Calculated properties

[vdW-DF-cx] Cs2SnO3 (cesium stannate) (space group Cmcm): unit-cell volume = 502.3 Å³, number of formula units Z = 4
[DFT-PBEsol] ZnInAsSe (space group R3m): unit-cell volume (hexagonal axes) = 306.1 Å³, number of atoms in the cell = 12
[PET-OMat-S (machine-learned potential)] PbSn (space group R-3m): unit-cell volume (hexagonal axes) = 964.4 Å³, number of atoms in the cell = 24, volume per atom = 40.18 Å³
[DFT (r2SCAN)] KCl (muriate of potash): unit-cell volume (Z = 4) = 248.7 Å³
[MACE-MPA-0 (machine-learned potential)] ScZr2Au3Al3 (space group Amm2): unit-cell volume (18 atoms) = 338.4 Å³
[AM05] Sc3NiGa2Al3 (space group P-62m): unit-cell volume = 150.6 Å³, number of formula units Z = 1
[DFT-PBEsol] CoRu5 (space group Amm2): unit-cell volume (12 atoms) = 154.0 Å³
[r2SCAN+U] ZnNiF5 (space group C2/c): unit-cell volume = 325.6 Å³, number of atoms in the cell = 28, volume per atom = 11.63 Å³